Calculated properties

SrZn₂Ge₂ (space group P4/nmm); r²SCAN; ħω_p 5.19 eV; rms band velocity at the Fermi level 10.3 ×10⁵ m/s; figure of merit ρ_0λ 20.8 ×10⁻¹⁶ Ω m²; ω_p,min 1.62 eV; largest principal value of ω_p 6.25 eV; product of resistivity and electron mean free path along the most favourable axis 14.7 ×10⁻¹⁶ Ω m²
Sr₂Ir₄AlSi₃ (space group P4̄m2); r²SCAN; ħω_p 4.06 eV; rms band velocity at the Fermi level 5.49 ×10⁵ m/s; figure of merit ρ_0λ 16.7 ×10⁻¹⁶ Ω m²; ω_p,min 3.15 eV; largest principal value of ω_p 4.44 eV; product of resistivity and electron mean free path along the most favourable axis 13.9 ×10⁻¹⁶ Ω m²
ordered Mn₃Ge₀.₅Si₀.₅ (space group P4/mmm); r²SCAN; ħω_p 1.83 eV; rms band velocity at the Fermi level 1.88 ×10⁵ m/s; figure of merit ρ_0λ 30.0 ×10⁻¹⁶ Ω m²; ω_p,min 1.76 eV; largest principal value of ω_p 1.86 eV; product of resistivity and electron mean free path along the most favourable axis 30.0 ×10⁻¹⁶ Ω m²
Au₃Zn₂Sn₂ (space group C2/m); r²SCAN; ħω_p 6.84 eV; rms band velocity at the Fermi level 10.8 ×10⁵ m/s; figure of merit ρ_0λ 11.7 ×10⁻¹⁶ Ω m²; ω_p,min 5.73 eV; largest principal value of ω_p 7.34 eV; product of resistivity and electron mean free path along the most favourable axis 10.4 ×10⁻¹⁶ Ω m²